crystal & space group & case & method & strain component in the direction normal to (11-20) [%] \\
\hline
CoCuAl3 & P3m1 & (11-20) plane strained biaxially by -2% & GGA-PBEsol & 1.167 \\